Simulation summary

Q: What does r²SCAN give for PdCu6Sn [P-6m2]?
A: The width of the photon-energy range with hyperbolic dispersion is 0.00 eV and the absorptive part ε_2 of the interband dielectric function averaged from 800 to 2500 nm is 47.

Task: estimate the r²SCAN result for hexagonal Cr4AuGaC2 [P-6m2].
Answer: width of the photon-energy range with hyperbolic dispersion 0.00 eV and absorptive part ε_2 of the interband dielectric function averaged from 800 to 2500 nm 42

Task: estimate the r²SCAN result for rhombohedral Ti2Mo5 [R-3m].
Answer: width of the photon-energy range with hyperbolic dispersion 0.00 eV and absorptive part ε_2 of the interband dielectric function averaged from 800 to 2500 nm 59

Task: estimate the r²SCAN result for orthorhombic BaCaNi3Ge2 [Pmma].
Answer: width of the photon-energy range with hyperbolic dispersion 0.00 eV and absorptive part ε_2 of the interband dielectric function averaged from 800 to 2500 nm 31

Task: estimate the r²SCAN result for orthorhombic La2Au3Ga [Imm2].
Answer: width of the photon-energy range with hyperbolic dispersion 0.00 eV and absorptive part ε_2 of the interband dielectric function averaged from 800 to 2500 nm 38

Task: estimate the r²SCAN result for tetragonal Nb3As2 [P4/m].
Answer: width of the photon-energy range with hyperbolic dispersion 0.00 eV and absorptive part ε_2 of the interband dielectric function averaged from 800 to 2500 nm 43

Task: estimate the r²SCAN result for orthorhombic Mg3RhIn [Cmcm].
Answer: width of the photon-energy range with hyperbolic dispersion 0.00 eV and absorptive part ε_2 of the interband dielectric function averaged from 800 to 2500 nm 38

Q: What does r²SCAN give for orthorhombic Pd4SbTe [Cmc21]?
A: The width of the photon-energy range with hyperbolic dispersion is 0.00 eV and the absorptive part ε_2 of the interband dielectric function averaged from 800 to 2500 nm is 45.

Q: What does r²SCAN give for CaY2Pd2 [P4/mbm]?
A: The width of the photon-energy range with hyperbolic dispersion is 0.00 eV and the absorptive part ε_2 of the interband dielectric function averaged from 800 to 2500 nm is 40.

Task: estimate the r²SCAN result for tetragonal BaMg2In2 [P4/nmm].
Answer: width of the photon-energy range with hyperbolic dispersion 0.00 eV and absorptive part ε_2 of the interband dielectric function averaged from 800 to 2500 nm 24

Task: estimate the r²SCAN result for tetragonal Ba2MgAg4Ge3 [P-4m2].
Answer: width of the photon-energy range with hyperbolic dispersion 0.00 eV and absorptive part ε_2 of the interband dielectric function averaged from 800 to 2500 nm 30

Task: estimate the r²SCAN result for tetragonal CoNi3Al4 [P4/mmm].
Answer: width of the photon-energy range with hyperbolic dispersion 0.00 eV and absorptive part ε_2 of the interband dielectric function averaged from 800 to 2500 nm 21

Q: What does r2SCAN+rVV10 give for C12H16AuS8 [P1]?
A: The width of the photon-energy range with hyperbolic dispersion is 0.07 eV and the absorptive part ε_2 of the interband dielectric function averaged from 800 to 2500 nm is 1.0.

Task: estimate the r2SCAN+rVV10 result for orthorhombic SrInBi4 [Cmcm].
Answer: width of the photon-energy range with hyperbolic dispersion 0.00 eV and absorptive part ε_2 of the interband dielectric function averaged from 800 to 2500 nm 57

Q: What does r²SCAN give for tetragonal Au3GaSn2 [I4/mmm]?
A: The width of the photon-energy range with hyperbolic dispersion is 0.00 eV and the absorptive part ε_2 of the interband dielectric function averaged from 800 to 2500 nm is 30.

Task: estimate the r²SCAN result for CrMn5Fe2 [I4/mmm].
Answer: width of the photon-energy range with hyperbolic dispersion 0.00 eV and absorptive part ε_2 of the interband dielectric function averaged from 800 to 2500 nm 32

Q: What does r²SCAN give for rhombohedral LaGe3 [R-3m]?
A: The width of the photon-energy range with hyperbolic dispersion is 0.00 eV and the absorptive part ε_2 of the interband dielectric function averaged from 800 to 2500 nm is 57.

Q: What does r²SCAN give for orthorhombic Ba3Pd3Zn [Cmcm]?
A: The width of the photon-energy range with hyperbolic dispersion is 0.00 eV and the absorptive part ε_2 of the interband dielectric function averaged from 800 to 2500 nm is 29.

Task: estimate the r²SCAN result for tetragonal TiNi6Cu [P4/mmm].
Answer: width of the photon-energy range with hyperbolic dispersion 0.00 eV and absorptive part ε_2 of the interband dielectric function averaged from 800 to 2500 nm 53

Q: What does r²SCAN give for Sr5Zn5Ga2 [C2/m]?
A: The width of the photon-energy range with hyperbolic dispersion is 0.00 eV and the absorptive part ε_2 of the interband dielectric function averaged from 800 to 2500 nm is 32.

Task: estimate the r²SCAN result for hexagonal BaCu3Zn2 [P6/mmm].
Answer: width of the photon-energy range with hyperbolic dispersion 0.00 eV and absorptive part ε_2 of the interband dielectric function averaged from 800 to 2500 nm 33

Q: What does r²SCAN give for orthorhombic LaPd2Si [Cmcm]?
A: The width of the photon-energy range with hyperbolic dispersion is 0.00 eV and the absorptive part ε_2 of the interband dielectric function averaged from 800 to 2500 nm is 28.

Q: What does r2SCAN+rVV10 give for orthorhombic La4AsSe3 [Cmmm]?
A: The width of the photon-energy range with hyperbolic dispersion is 0.00 eV and the absorptive part ε_2 of the interband dielectric function averaged from 800 to 2500 nm is 1.8.

Q: What does r²SCAN give for Sr2Ni3 [Cmce]?
A: The width of the photon-energy range with hyperbolic dispersion is 0.00 eV and the absorptive part ε_2 of the interband dielectric function averaged from 800 to 2500 nm is 28.